Calculated properties

## VCuSe2 in P63mc
r2SCAN meta-GGA results
theoretical density: 6.484 g/cm³
nearest-neighbor distance averaged over all atoms: 2.387 Å
unit-cell edge length a: 3.445 Å
unit cell dimension c: 13.58 Å
mean distance d_avg of the 7 nearest atoms from the V site: 2.581 Å

## BaMn2(PO4)2 in R-3
r²SCAN+U results
theoretical density: 4.41 g/cm³
formation energy with respect to competing phases: -6 meV per atom

## ScRuZn5 in No. 123
r2SCAN meta-GGA results
theoretical density: 6.758 g/cm³
nearest-neighbor distance averaged over all atoms: 2.607 Å
unit-cell edge length a: 4.339 Å
unit cell dimension c: 6.172 Å
average distance from the Zn site to its first coordination shell: 2.848 Å

## Ba2PtCuN in No. 123
DFT (PBEsol) results
theoretical density: 7.520 g/cm³
nearest-neighbor distance averaged over all atoms: 2.567 Å
unit-cell edge length a: 5.646 Å
unit cell dimension c: 3.791 Å
mean distance d_avg of the 2 nearest atoms from the Pt site: 1.895 Å

## MgTcO3 in No. 161
r2SCAN meta-GGA results
theoretical density: 5.35 g/cm³
cohesive energy: 5.48 eV/atom

## KScTe2 in No. 166
r2SCAN meta-GGA results
theoretical density: 4.32 g/cm³
formation energy with respect to competing phases: -70 meV per atom
cohesive energy: 3.84 eV/atom

## Ta2PtNiCu2Al2 in P-4m2
r2SCAN meta-GGA results
theoretical density: 11.65 g/cm³
nearest-neighbor distance averaged over all atoms: 2.616 Å
unit-cell edge length a: 4.262 Å
unit cell dimension c: 6.253 Å
mean distance d_avg of the 14 nearest atoms from the Ta site: 2.818 Å

## Cs2Rb2IBr3 in Cm
r2SCAN meta-GGA results
theoretical density: 3.529 g/cm³
nearest-neighbor distance averaged over all atoms: 3.552 Å
unit-cell edge length a: 19.72 Å
b-axis lattice constant: 4.951 Å
unit cell dimension c: 8.597 Å
lattice angle β of the conventional cell: 115.7 °

## Ir8Zn4GaSi3 in No. 1
r2SCAN meta-GGA results
theoretical density: 15.26 g/cm³
formation energy with respect to competing phases: 31 meV per atom
cohesive energy: 5.46 eV/atom
total density of states (TDOS) at E_F: 0.16 per eV per atom

## MgTe in No. 136
r²SCAN+rVV10 results
theoretical density: 3.63 g/cm³
cohesive energy: 3.15 eV/atom
experiment: MgTe (hexagonal, P63mc): density 3.86 g/cm³; MgTe (phase not stated): cohesive energy 571 kJ/mol (heats of formation)

## Fe3Al2 in R-3m
r2SCAN meta-GGA results
theoretical density: 5.43 g/cm³
formation energy with respect to competing phases: 133 meV per atom
cohesive energy: 4.34 eV/atom
total density of states (TDOS) at E_F: 0.45 per eV per atom

## non-crystalline Al2O3-SnO2-ZnO (molar ratio 24.2:39.8:36)
r²SCAN+rVV10 results
remark: a learned potential made the glass
mass per unit volume: 5.06 g/cm³